DFT results

| formula | space group | method | result |
|---|---|---|---|
| F5HPb2 | Cmcm, no. 63 | r2SCAN shifted to the HSE06 gap + SOC | static refractive index n(0) 1.57; electronic dielectric constant 2.48; RI at 589 nm 1.60; birefringence in the long-wavelength limit 0.023; birefringence (λ = 589 nm) 0.030; constringence 28 |
| BaMnSe3 | C2/c, no. 15 | r2SCAN+rVV10 shifted to the HSE06 gap | static refractive index n(0) 4.40; electronic dielectric constant 19.3; RI at 589 nm 3.05; birefringence in the long-wavelength limit 1.055; birefringence (λ = 589 nm) 0.535; optical absorption edge at 1 μm⁻¹ (direct transitions only) 0.23 eV |
| Ce2K3PrS6 | C2/m, no. 12 | r2SCAN+rVV10 shifted to the HSE06 gap | static refractive index n(0) 2.01; electronic dielectric constant 4.05; RI at 589 nm 2.07; birefringence in the long-wavelength limit 0.105; birefringence (λ = 589 nm) 0.124; constringence 22 |
| IrLiO6Y2 | P21/c, no. 14 | r2SCAN shifted to the HSE06 gap | static refractive index n(0) 2.53; electronic dielectric constant 6.40; RI at 589 nm 2.17; birefringence in the long-wavelength limit 0.251; birefringence (λ = 589 nm) 1.188; optical absorption edge at 1 μm⁻¹ (direct transitions only) 1.61 eV |